Within r2SCAN, Fe3Pd2Pt (space group Cmmm) is found to have a self-consistent r2SCAN anisotropy field of 3.4 T, a self-consistent r2SCAN magnetic hardness parameter of 1.07, a theoretical limit of the maximum energy product (self-consistent r2SCAN) of 445 kJ/m³ and a magnetization μ_0M (r2SCAN) of 1.49 T.